First-principles data

cubic RuTeS (P2_13) | r²SCAN+rVV10 | magnetic moment 0.00 μ_B/atom
tetragonal Sm3Si6N11 (P4bm) | DFT-r2SCAN (remark: 4f moments left out) | magnetic moment 0.00 μ_B/atom
rhombohedral SrGa2Sb2O7 (R32) | r²SCAN+rVV10 | magnetic moment 0.00 μ_B/atom
Sr2N3H (Cc) | DFT-HSE06 | magnetic moment 0.00 μ_B/atom
cubic cesium strontium vanadium iodide (Cs2SrVI6) (Fm-3m) | r²SCAN+U+rVV10 | magnetic moment 0.00 μ_B/atom
monoclinic sodium vanadium oxide (NaVO2) (C2/m) | r²SCAN+U | magnetic moment 0.00 μ_B/atom
Ti2Cu3Al (P63/mmc) | DFT-r2SCAN | magnetic moment 0.52 μ_B/atom
rhombohedral Ti3ON (R3c) | r²SCAN+rVV10 | magnetic moment 0.00 μ_B/atom